r2SCAN gives stannite Cu₂CdGeTe₄ a magnetic moment per formula unit of 0.00 μB. r2SCAN gives CuGaCl₄ in P-42c a magnetic moment of 0.00 μB/formula unit. r2SCAN predicts that W₈Re₃C₆ in P-3m1 has a net magnetic moment of 0.00 μB per formula unit. ωB97X gives SrVZnF₆ in P312 a total magnetic moment per formula unit of 3.00 μB. HSE06 gives RbBi₂F₇ in Cmm2 a total magnetic moment of 0.00 μB/formula unit. PBEsol gives Fe₄GeSi₃ in Im-3m a total spin moment per formula unit of 0.00 μB. r2SCAN+rVV10 gives Ti2CCl2 in R-3m a net magnetic moment of 0.00 μB per formula unit. r2SCAN+rVV10 gives FeRh₇Bi₁₆ in P1 a total spin moment of 0.00 μB/formula unit. r2SCAN+U predicts that CuCo₂O₄ in I4₁/amd has a magnetic moment of 0.00 μB per formula unit. r2SCAN predicts that Ra2GdBiO6 in Fm-3m (remark: the magnetic order is undecided) has a magnetic moment of 0.00 μB/formula unit. PBEsol gives FePt₂Ni in Pmmm a net magnetic moment of 4.08 μB per formula unit. r2SCAN predicts that GdRh4B4 in P42/nmc has a magnetic moment of 7.21 μB/formula unit.